Computed values

With PBEsol, we obtain for orthorhombic RhNiCu2 [No. 25] a direction-averaged ωp of 4.821 eV, a direction-averaged ρλ of 7.199 10⁻¹⁶ Ω m², a Poisson's ratio (Voigt–Reuss–Hill average) of 0.333, a polycrystalline longitudinal sound velocity of 5.411 km s⁻¹, a polycrystalline shear wave velocity of 2.711 km s⁻¹ and an elastic-constant Debye temperature TD of 398.0 K.

With PBEsol, we obtain for Cu3Al [R-3m] a direction-averaged ωp of 6.995 eV, a bare in-plane plasma frequency ωp,ab of 6.747 eV, a bare c-axis plasma frequency ωp,c of 7.465 eV, a direction-averaged ρλ of 9.354 10⁻¹⁶ Ω m², an in-plane ρ0 × λ (⊥ c) of 9.428 10⁻¹⁶ Ω m² and a ρλ figure of merit for c-axis transport of 9.211 10⁻¹⁶ Ω m².

With r2SCAN, we obtain for CuSbSn [P4/nmm] a direction-averaged ωp of 6.048 eV, a bare in-plane plasma frequency ωp,ab of 6.360 eV, a bare c-axis plasma frequency ωp,c of 5.369 eV, a direction-averaged ρλ of 13.88 10⁻¹⁶ Ω m², an in-plane ρ0 × λ (⊥ c) of 12.85 10⁻¹⁶ Ω m² and a ρλ figure of merit for c-axis transport of 16.56 10⁻¹⁶ Ω m².